DFT results

1. S (#145), substitutional Li impurity (site 2 of 2), 1 in 27: r2SCAN+D3(BJ) doped-site bond distance d_avg, averaged over the 2 nearest neighbours 2.510 angstrom, ΔV_atom/V_atom -1.108 %